Compound & Space group & System & Theory & Remark & Result \\
\hline
C$_{10}$H$_{6}$CaN$_{4}$O$_{4}$ & No. 141 & electron carriers & r²SCAN+SOC & - & maximum power factor divided by relaxation time at 300 K 8.8 ×10¹⁰ W/(m K² s); maximum power factor divided by relaxation time at 600 K 11 ×10¹⁰ W/(m K² s); maximum power factor divided by relaxation time at 900 K 12 ×10¹⁰ W/(m K² s) \\
half-Heusler PtSnTi & - & electron carriers & r²SCAN+SOC & The undoped crystal's own electrons and holes change the coefficient by 10 μV/K or more up to 10¹⁸ per cm³ at 600 K and up to 10¹⁹ at 900 K, and the second set's often at heavier doping and lower temperature too. Those values hang on the gap, and on giving electrons and holes the same relaxation time & maximum power factor divided by relaxation time at 300 K 23 ×10¹⁰ W/(m K² s); maximum power factor divided by relaxation time at 600 K 57 ×10¹⁰ W/(m K² s); maximum power factor divided by relaxation time at 900 K 74 ×10¹⁰ W/(m K² s) \\
AuBaSe$_{3}$ & No. 11 & holes in the valence band & r²SCAN+SOC & The undoped crystal's own electrons and holes change the coefficient by 10 μV/K or more up to 10²¹ per cm³ at 300 K, up to 10²¹ at 600 K and up to 10²¹ at 900 K, and the second set's often at heavier doping and lower temperature too. Those values, of which some even have their sign reversed, hang on the overlap, and on giving electrons and holes the same relaxation time. r2SCAN can close a real gap. HSE06 gives these bands no gap & maximum power factor divided by relaxation time at 300 K 0.028 ×10¹⁰ W/(m K² s); maximum power factor divided by relaxation time at 600 K 0.023 ×10¹⁰ W/(m K² s); maximum power factor divided by relaxation time at 900 K 0.016 ×10¹⁰ W/(m K² s) \\
CdPSb & No. 5 & electron carriers & r²SCAN+SOC & The undoped crystal's own electrons and holes change the coefficient by 10 μV/K or more up to 10¹⁸ per cm³ at 600 K and up to 10¹⁹ at 900 K, and the second set's often at heavier doping and lower temperature too. Those values hang on the gap, and on giving electrons and holes the same relaxation time. r2SCAN usually makes a gap too narrow. HSE06 gives these bands a gap of 0.69 eV & maximum power factor divided by relaxation time at 300 K 4.4 ×10¹⁰ W/(m K² s); maximum power factor divided by relaxation time at 600 K 15 ×10¹⁰ W/(m K² s); maximum power factor divided by relaxation time at 900 K 30 ×10¹⁰ W/(m K² s) \\
AlO$_{4}$Ta & No. 30 & holes in the valence band & r²SCAN+SOC & - & maximum power factor divided by relaxation time at 300 K 10 ×10¹⁰ W/(m K² s); maximum power factor divided by relaxation time at 600 K 24 ×10¹⁰ W/(m K² s); maximum power factor divided by relaxation time at 900 K 36 ×10¹⁰ W/(m K² s) \\
OPYZn & No. 166 & holes in the valence band & HSE06+SOC & - & maximum power factor divided by relaxation time at 300 K 10 ×10¹⁰ W/(m K² s); maximum power factor divided by relaxation time at 600 K 22 ×10¹⁰ W/(m K² s); maximum power factor divided by relaxation time at 900 K 33 ×10¹⁰ W/(m K² s) \\
kesterite Cu$_{2}$Se$_{4}$SiZn & - & holes in the valence band & r²SCAN+SOC & The undoped crystal's own electrons and holes change the coefficient by 10 μV/K or more up to 10¹⁸ per cm³ at 900 K, and the second set's often at heavier doping and lower temperature too. Those values hang on the gap, and on giving electrons and holes the same relaxation time. r2SCAN usually makes a gap too narrow. HSE06 gives these bands a gap of 1.87 eV & maximum power factor divided by relaxation time at 300 K 16 ×10¹⁰ W/(m K² s); maximum power factor divided by relaxation time at 600 K 43 ×10¹⁰ W/(m K² s); maximum power factor divided by relaxation time at 900 K 63 ×10¹⁰ W/(m K² s) \\
Pt$_{4}$Sb$_{4}$Ti$_{2}$Zr & No. 121 & holes in the valence band & r²SCAN+SOC & The undoped crystal's own electrons and holes change the coefficient by 10 μV/K or more up to 10¹⁹ per cm³ at 900 K, and the second set's often at heavier doping and lower temperature too. Those values hang on the gap, and on giving electrons and holes the same relaxation time. HSE06 gives these bands a gap of 1.40 eV & maximum power factor divided by relaxation time at 300 K 15 ×10¹⁰ W/(m K² s); maximum power factor divided by relaxation time at 600 K 34 ×10¹⁰ W/(m K² s); maximum power factor divided by relaxation time at 900 K 45 ×10¹⁰ W/(m K² s) \\
Tm2O2S & P-3m1 & electrons & r²SCAN+SOC & - & maximum power factor divided by relaxation time at 300 K 7.2 ×10¹⁰ W/(m K² s); maximum power factor divided by relaxation time at 600 K 23 ×10¹⁰ W/(m K² s); maximum power factor divided by relaxation time at 900 K 44 ×10¹⁰ W/(m K² s) \\
AlLa$_{3}$S$_{6}$ & No. 36 & holes in the valence band & r²SCAN+SOC & - & maximum power factor divided by relaxation time at 300 K 7.9 ×10¹⁰ W/(m K² s); maximum power factor divided by relaxation time at 600 K 14 ×10¹⁰ W/(m K² s); maximum power factor divided by relaxation time at 900 K 18 ×10¹⁰ W/(m K² s) \\
FPrS & No. 129 & holes in the valence band & HSE06 & - & maximum power factor divided by relaxation time at 300 K 18 ×10¹⁰ W/(m K² s); maximum power factor divided by relaxation time at 600 K 37 ×10¹⁰ W/(m K² s); maximum power factor divided by relaxation time at 900 K 64 ×10¹⁰ W/(m K² s) \\
ordered Cd$_{0.2}$Zn$_{0.8}$Te$_{0.8}$Se$_{0.2}$ & No. 44 & electron carriers & r²SCAN+SOC & - & maximum power factor divided by relaxation time at 300 K 1.3 ×10¹⁰ W/(m K² s); maximum power factor divided by relaxation time at 600 K 4.5 ×10¹⁰ W/(m K² s); maximum power factor divided by relaxation time at 900 K 12 ×10¹⁰ W/(m K² s) \\
Se$_{3}$Zr & No. 11 & electron carriers & HSE06+SOC & - & maximum power factor divided by relaxation time at 300 K 22 ×10¹⁰ W/(m K² s); maximum power factor divided by relaxation time at 600 K 56 ×10¹⁰ W/(m K² s); maximum power factor divided by relaxation time at 900 K 110 ×10¹⁰ W/(m K² s) \\
NO$_{3}$PSr$_{2}$ & No. 62 & holes in the valence band & r²SCAN+SOC & - & maximum power factor divided by relaxation time at 300 K 15 ×10¹⁰ W/(m K² s); maximum power factor divided by relaxation time at 600 K 24 ×10¹⁰ W/(m K² s); maximum power factor divided by relaxation time at 900 K 31 ×10¹⁰ W/(m K² s) \\
Bi$_{2}$CaTe$_{4}$ & No. 166 & holes in the valence band & r²SCAN+SOC & The undoped crystal's own electrons and holes change the coefficient by 10 μV/K or more up to 10¹⁸ per cm³ at 300 K, up to 10¹⁹ at 600 K and up to 10²⁰ at 900 K, and the second set's often at heavier doping and lower temperature too. Those values, of which some even have their sign reversed, hang on the gap, and on giving electrons and holes the same relaxation time. r2SCAN usually makes a gap too narrow. HSE06 gives these bands a gap of 0.16 eV & maximum power factor divided by relaxation time at 300 K 3.4 ×10¹⁰ W/(m K² s); maximum power factor divided by relaxation time at 600 K 6.7 ×10¹⁰ W/(m K² s) \\
α-B$_{6}$O & - & holes in the valence band & HSE06+SOC & - & maximum S²σ/τ at 600 K for abs(S) ≥ 100 μV/K 42 ×10¹⁰ W/(m K² s) \\
hexagonal Ga$_{2}$S$_{3}$ & - & holes in the valence band & HSE06+SOC & - & maximum power factor divided by relaxation time at 300 K 10 ×10¹⁰ W/(m K² s); maximum power factor divided by relaxation time at 600 K 18 ×10¹⁰ W/(m K² s); maximum power factor divided by relaxation time at 900 K 20 ×10¹⁰ W/(m K² s) \\
In$_{2}$O$_{5}$Ti & No. 63 & electron carriers & r²SCAN+SOC & - & maximum power factor divided by relaxation time at 300 K 7.0 ×10¹⁰ W/(m K² s); maximum power factor divided by relaxation time at 600 K 17 ×10¹⁰ W/(m K² s); maximum power factor divided by relaxation time at 900 K 24 ×10¹⁰ W/(m K² s) \\
BiPSnSr$_{2}$ & No. 11 & electron carriers & r²SCAN+SOC & The undoped crystal's own electrons and holes change the coefficient by 10 μV/K or more up to 10¹⁸ per cm³ at 600 K and up to 10¹⁹ at 900 K, and the second set's often at heavier doping and lower temperature too. Those values hang on the gap, and on giving electrons and holes the same relaxation time. r2SCAN usually makes a gap too narrow. HSE06 gives these bands a gap of 0.40 eV & maximum S²σ/τ at 300 K for abs(S) ≥ 100 μV/K 2.8 ×10¹⁰ W/(m K² s) \\
ordered Ba$_{0.5}$Sr$_{0.5}$SeO$_{4}$ & No. 148 & holes in the valence band & HSE06+SOC & The holes are so heavy that they may hop rather than move in bands, which the calculation assumes & maximum power factor divided by relaxation time at 300 K 15 ×10¹⁰ W/(m K² s); maximum power factor divided by relaxation time at 600 K 18 ×10¹⁰ W/(m K² s); maximum power factor divided by relaxation time at 900 K 17 ×10¹⁰ W/(m K² s) \\
Cs2Li3I5 & C2/m & holes & HSE06+SOC & - & maximum power factor divided by relaxation time at 300 K 4.3 ×10¹⁰ W/(m K² s); maximum power factor divided by relaxation time at 600 K 9.4 ×10¹⁰ W/(m K² s); maximum power factor divided by relaxation time at 900 K 13 ×10¹⁰ W/(m K² s) \\
clinoenstatite (MgSiO3) & P21/c & holes & r²SCAN+SOC & The holes are so heavy that they may hop rather than move in bands, which the calculation assumes & maximum power factor divided by relaxation time at 300 K 6.0 ×10¹⁰ W/(m K² s); maximum power factor divided by relaxation time at 600 K 8.7 ×10¹⁰ W/(m K² s); maximum power factor divided by relaxation time at 900 K 8.7 ×10¹⁰ W/(m K² s) \\
Dy$_{2}$O$_{6}$S & No. 15 & holes in the valence band & r²SCAN+SOC & - & maximum power factor divided by relaxation time at 300 K 39 ×10¹⁰ W/(m K² s); maximum power factor divided by relaxation time at 600 K 50 ×10¹⁰ W/(m K² s); maximum power factor divided by relaxation time at 900 K 48 ×10¹⁰ W/(m K² s) \\
Ba$_{2}$O$_{7}$SrTi$_{2}$ & No. 139 & holes in the valence band & r²SCAN+SOC & - & maximum power factor divided by relaxation time at 300 K 22 ×10¹⁰ W/(m K² s); maximum power factor divided by relaxation time at 600 K 38 ×10¹⁰ W/(m K² s); maximum power factor divided by relaxation time at 900 K 49 ×10¹⁰ W/(m K² s) \\